| crystal | space group | functional | unit-cell volume (Z = 4) [Å³] |
|---|---|---|---|
| PbAg<sub>2</sub>Li | Fm-3m, cubic | PET-MAD-S 1.6 (machine-learned potential) | 313.5 |